hexagonal beryllium (0001) deposited on α-Bi2Ti4O11 (201) by r2SCAN+rVV10 with HSE06 band edges (remark: this method failed a lab check: a barrier's change between two metals on one substrate) => Schottky barrier height for electrons 0.410 eV, Schottky barrier height for holes 3.15 eV